First-principles data

* YRh2P2 [P4/nmm], -2% uniaxial strain along [001]: r2SCAN lattice constant a 4.130 angstrom, lattice parameter c 9.266 angstrom, ρ 7.495 g/cm3, mean nearest-neighbour (NN) spacing 2.480 angstrom, distance from phosphorus to the closest atom in its first coordination shell 2.308 angstrom, maximum first-shell P–neighbour separation r_max 2.432 angstrom
* orthorhombic Al2Ti [Pmmn, no. 59], -1.5% biaxial strain parallel to (001): r2SCAN lattice constant a 3.038 angstrom, unit-cell parameter b 3.711 angstrom, lattice parameter c 8.530 angstrom, ρ 3.517 g/cm3, mean nearest-neighbour (NN) spacing 2.780 angstrom, distance from titanium to the closest atom in its first coordination shell 2.784 angstrom [experiment: unstrained Al2Ti (I41/amd): density = 3.512 g/cm³ (X-ray density)]